First-principles data

YTa2Ru2 in I4/mmm by r²SCAN -> unit cell volume 200.0 Å³, number of atoms in the cell 10
rock-salt LiBr in Fm-3m by rev-vdW-DF2 -> unit cell volume 162.7 Å³, number of formula units Z 4, volume per atom 20.34 Å³
LiAlSi3O8 in C2, #5 by r²SCAN -> unit cell volume (Z = 2) 349.7 Å³
UCm3O7 in Cmcm, #63 by r2SCAN+U -> unit cell volume (44 atoms) 671.0 Å³
Pd3Ag4 in Immm, #71 by PBEsol -> unit cell volume (14 atoms) 219.1 Å³, volume per atom 15.65 Å³
Rb2I3BrF2 in I4mm, #107 by HSE06 -> unit cell volume (16 atoms) 571.2 Å³
ordered HgS0.5Se0.5 in I-42d, #122 by PBEsol -> unit cell volume (16 atoms) 432.5 Å³, volume per atom 27.03 Å³
PdAgZn in I4mm by LDA -> unit cell volume 85.15 Å³, number of atoms in the cell 6, volume per atom 14.19 Å³
α-quartz GeO2 in P3_221, #154 by rigid-ion Morse (force field) -> unit cell volume (Z = 3) 149.6 Å³
Ni2NbSn in Fm-3m by r²SCAN -> unit cell volume (16 atoms) 232.5 Å³
ordered W0.5Mo0.5NI in P-6m2, #187 by vdW-DF-cx -> unit cell volume (6 atoms) 97.10 Å³
BaAgGaSn2 in I-4m2, #119 by PBEsol -> unit cell volume 263.3 Å³, number of formula units Z 2
KCaBi in P6_3/mmc, #194 by r2SCAN+rVV10 -> unit cell volume 198.5 Å³, number of formula units Z 2, volume per atom 33.08 Å³
Rb2SiAsP in Ima2, #46 by PET-OMAD-S (machine-learned potential) -> unit cell volume 607.4 Å³, number of atoms in the cell 20, volume per atom 30.37 Å³
BaSiBi2 in P4/mmm, #123 by r²SCAN -> unit cell volume 270.3 Å³, number of atoms in the cell 8, volume per atom 33.79 Å³
ZnAl2 in P-3m1, #164 by r2SCAN+D4 -> unit cell volume (3 atoms) 45.99 Å³
CuAu-ordered GaInSb2 in P-4m2, #115 by r²SCAN -> unit cell volume 127.8 Å³, number of formula units Z 1
Ca2YAgSe4 in P2/m, #10 by LDA -> unit cell volume 187.2 Å³, number of formula units Z 1, volume per atom 23.40 Å³
BaNbSbO6 in P312, #149 by PBEsol -> unit cell volume (9 atoms) 140.7 Å³
V4Au3 in P6/mmm, #191 by HSE06 -> unit cell volume 109.4 Å³, number of atoms in the cell 7
CaTiO3 in P4mm, #99 by PBE -> unit cell volume (5 atoms) 63.71 Å³
Lu2ZnC in P63/mmc by PET-OMat-S (machine-learned potential) -> unit cell volume (Z = 2) 157.9 Å³
BaSrZrTiO6 in Pmm2 by PBEsol -> unit cell volume 134.5 Å³, number of formula units Z 1, volume per atom 13.45 Å³
NaLi2WF6 in R-3 by WC (remark: doubtful: a missing or small moment may come from starting with too little spin, or none) -> unit cell volume (hexagonal axes) 367.4 Å³, number of formula units Z 3